P63/mmc RhTe(10-10) on F-43m TiPtGe(110); r2SCAN+rVV10 (remark: this method failed a lab check: work of separation); interfacial work of separation 2.31 J m-2